Task: estimate the r2SCAN+U result for monoclinic La2FePdO6 [C2/m, #12].
Answer: μ_0M_s 0.37 T

Q: What does r2SCAN+rVV10 give for rhombohedral K4La3NpSe8 [R-3m, #166]?
A: The μ_0M_s is 0.093 T.

Q: What does r²SCAN give for orthorhombic YTiFe11C [Imm2, #44]?
A: The μ_0M_s is 1.64 T and the spin polarization at EF is 5 %.

Task: estimate the r²SCAN result for monoclinic Ce5Cr2S12 [C2/m, #12].
Answer: μ_0M_s 0.21 T and spin polarization at EF 100 %

Q: What does r2SCAN+U give for monoclinic KNp(AsO4)2 [C2/m, #12]?
A: The μ_0M_s is 0.11 T.

Q: What does r²SCAN give for orthorhombic IrPd5 [Cmmm, #65]?
A: The μ_0M_s is 0.18 T and the spin polarization at EF is -5 %.

Q: What does r²SCAN give for monoclinic Eu3Al2Ge4 [C2/m, #12]?
A: The μ_0M_s is 1.19 T and the spin polarization at EF is 89 %.

Task: estimate the r²SCAN result for monoclinic Sc5Cu [C2/m, #12].
Answer: μ_0M_s 0.11 T and spin polarization at EF 8 %

Task: estimate the r2SCAN+U+rVV10 result for Rb2MnCl5 [I4mm].
Answer: μ_0M_s 0.20 T

Task: estimate the r2SCAN+U result for triclinic TlWF6 [P-1, #2].
Answer: μ_0M_s 0.090 T

Task: estimate the r²SCAN result for Ti6FeZn [I4/mmm].
Answer: μ_0M_s 0.051 T and spin polarization at EF -11 %

Q: What does r²SCAN give for Y12Co6Ni [Im-3]?
A: The μ_0M_s is 0.006 T and the spin polarization at EF is 52 %.

Task: estimate the r²SCAN result for orthorhombic CsNiNp2S4 [Cmcm, #63].
Answer: μ_0M_s 0.41 T and spin polarization at EF 100 %

Task: estimate the r²SCAN result for orthorhombic LaNpO2Te [Cmcm, #63].
Answer: μ_0M_s 0.43 T

Task: estimate the r²SCAN result for orthorhombic Ni4PtZn [Cmmm, #65].
Answer: μ_0M_s 0.45 T and spin polarization at EF -64 %

Task: estimate the r²SCAN result for La5Ni2Cu [I4/mcm].
Answer: μ_0M_s 0.072 T and spin polarization at EF -8 %